Cr3VTe8 [P-1] by r2SCAN+rVV10 => V–Te nearest-neighbor distance 2.62 Å, Cr–Te nearest-neighbor distance 2.68 Å
Hf4CoPdP2 [Pm] by DFT-r2SCAN => Co–P nearest-neighbor distance 2.34 Å, Pd–P nearest-neighbor distance 2.46 Å, Hf–Co nearest-neighbor distance 2.61 Å, Hf–P nearest-neighbor distance 2.62 Å
NiO₄Rh [P2/m, No. 10] by r2SCAN+U => Rh–O nearest-neighbor distance 1.89 Å, Ni–O nearest-neighbor distance 1.90 Å
NaTlIn2I8 [I-4m2] by r2SCAN+rVV10 => In–I nearest-neighbor distance 2.73 Å, Na–I nearest-neighbor distance 3.39 Å, Tl–I nearest-neighbor distance 3.44 Å
Br₂CaO [Cm, No. 8] by DFT-r2SCAN => O–Br nearest-neighbor distance 1.88 Å, Ca–O nearest-neighbor distance 2.37 Å, Ca–Br nearest-neighbor distance 2.94 Å
gallium antimonide [R3̄m, No. 166] by r2SCAN+rVV10 => Ga–Ga nearest-neighbor distance 2.45 Å, Ga–Sb nearest-neighbor distance 2.65 Å
AuGeLa [P6₃/mmc, No. 194] by DFT-r2SCAN => Au–Ge nearest-neighbor distance 2.58 Å, La–Au nearest-neighbor distance 3.32 Å
AgCaSb [P6₃mc, No. 186] by r2SCAN+rVV10 => Ag–Sb nearest-neighbor distance 2.81 Å, Ca–Ag nearest-neighbor distance 3.10 Å
NbWB3 [Cmcm] by DFT-r2SCAN => B–B nearest-neighbor distance 1.79 Å, W–B nearest-neighbor distance 2.29 Å, Nb–B nearest-neighbor distance 2.42 Å
Ba₃CaSi₂ [Ibam, No. 72] by DFT-r2SCAN => Ca–Si nearest-neighbor distance 3.09 Å, Ba–Si nearest-neighbor distance 3.26 Å
C₁₃H₁₁Cl₂NO₄ [P1̄, No. 2] by r2SCAN+rVV10 => H–O nearest-neighbor distance 0.99 Å, H–N nearest-neighbor distance 1.05 Å, C–H nearest-neighbor distance 1.08 Å, C–O nearest-neighbor distance 1.22 Å, C–N nearest-neighbor distance 1.34 Å, C–C nearest-neighbor distance 1.36 Å
Ag5CuS3 [C2/m] by DFT-r2SCAN => Cu–S nearest-neighbor distance 2.23 Å, Ag–S nearest-neighbor distance 2.40 Å
Ag5PTe6 [C2/m] by r2SCAN+rVV10 => Ag–Te nearest-neighbor distance 2.79 Å, P–Te nearest-neighbor distance 2.80 Å
Mn₂O₇Sc₂ [Fd3̄m, No. 227] by r2SCAN+U => Mn–O nearest-neighbor distance 1.88 Å, Sc–O nearest-neighbor distance 2.08 Å
Cl₆InPuRb₂ [P2₁/c, No. 14] by r2SCAN+U => Pu–Cl nearest-neighbor distance 2.72 Å, In–Cl nearest-neighbor distance 3.12 Å, Rb–Cl nearest-neighbor distance 3.28 Å
EuPd2Sb2 [P4/nmm] by DFT-r2SCAN => Pd–Sb nearest-neighbor distance 2.61 Å, Eu–Pd nearest-neighbor distance 3.47 Å
K2Mn3I8 [C2/m] by r2SCAN+U+rVV10 => Mn–I nearest-neighbor distance 2.87 Å, K–I nearest-neighbor distance 3.44 Å
CGe₂Ti₂Y₂ [I4/mmm, No. 139] by DFT-r2SCAN => Ti–C nearest-neighbor distance 2.09 Å, Y–C nearest-neighbor distance 2.50 Å, Ti–Ge nearest-neighbor distance 2.82 Å
Cl₆GaKRb₂ [P3̄m1, No. 164] by r2SCAN+rVV10 => Ga–Cl nearest-neighbor distance 2.39 Å, K–Cl nearest-neighbor distance 3.05 Å, Rb–Cl nearest-neighbor distance 3.29 Å
Ga₃LaRh [I4mm, No. 107] by DFT-r2SCAN => Rh–Ga nearest-neighbor distance 2.44 Å, La–Ga nearest-neighbor distance 3.22 Å
BaBr₆DyRb [P3̄1c, No. 163] by r2SCAN+rVV10 => Dy–Br nearest-neighbor distance 2.79 Å, Ba–Br nearest-neighbor distance 3.21 Å, Rb–Br nearest-neighbor distance 3.38 Å
Al₈La₃Y [R3m, No. 160] by DFT-r2SCAN => Al–Al nearest-neighbor distance 2.81 Å, La–Al nearest-neighbor distance 3.31 Å, Y–Al nearest-neighbor distance 3.31 Å
Pd6SbTe2 [I4mm] by DFT-r2SCAN => Pd–Te nearest-neighbor distance 2.61 Å, Pd–Sb nearest-neighbor distance 2.80 Å, Pd–Pd nearest-neighbor distance 2.81 Å
P₃S₂SbSc₆ [C2/m, No. 12] by DFT-r2SCAN => Sc–P nearest-neighbor distance 2.57 Å, Sc–S nearest-neighbor distance 2.66 Å, Sc–Sb nearest-neighbor distance 2.81 Å
AcK₃Sc₂Te₆ [C2/m, No. 12] by r2SCAN+rVV10 => Sc–Te nearest-neighbor distance 2.98 Å, Ac–Te nearest-neighbor distance 3.27 Å, K–Te nearest-neighbor distance 3.35 Å
ThCoSiC [P4/nmm] by DFT-r2SCAN => Si–C nearest-neighbor distance 1.87 Å, Co–Si nearest-neighbor distance 2.25 Å, Th–C nearest-neighbor distance 2.47 Å
InNpO4(OH)2 [P-1] by DFT-r2SCAN => O–H nearest-neighbor distance 0.97 Å, Np–O nearest-neighbor distance 1.90 Å, In–O nearest-neighbor distance 2.09 Å
CoF₄Li₂ [C2/m, No. 12] by r2SCAN+U => Li–F nearest-neighbor distance 1.90 Å, Co–F nearest-neighbor distance 2.00 Å
CaIn₂Ir [Cmcm, No. 63] by DFT-r2SCAN => Ir–In nearest-neighbor distance 2.76 Å, Ca–Ir nearest-neighbor distance 2.97 Å
AlNV₂ [P6₃/mmc, No. 194] by DFT-r2SCAN => V–N nearest-neighbor distance 2.00 Å, V–Al nearest-neighbor distance 2.72 Å
CuLa₅Mg₄ [P4/mmm, No. 123] by DFT-r2SCAN => La–Cu nearest-neighbor distance 3.18 Å, La–Mg nearest-neighbor distance 3.42 Å
C₁₁H₁₁BrS₃Si [P1̄, No. 2] by r2SCAN+rVV10 => C–H nearest-neighbor distance 1.08 Å, C–C nearest-neighbor distance 1.36 Å, C–S nearest-neighbor distance 1.71 Å, Si–C nearest-neighbor distance 1.86 Å, C–Br nearest-neighbor distance 1.89 Å